Simulation summary

Mg30FeSnO32 in No. 123
functional: r2SCAN+U
remark: without scattering by spins
lattice thermal conductivity along a at 300 K by the Boltzmann equation in r2SCAN+U: 8.54 W/(m K)
lattice thermal conductivity along b at 300 K by the Boltzmann equation in r2SCAN+U: 8.54 W/(m K)
lattice thermal conductivity along c at 300 K by the Boltzmann equation in r2SCAN+U: 10.22 W/(m K)
lattice thermal conductivity in its best direction at 300 K by the Boltzmann equation in r2SCAN+U: 10.22 W/(m K)
mean lattice thermal conductivity with one isotope of each element at 300 K by the Boltzmann equation in r2SCAN+U: 9.31 W/(m K)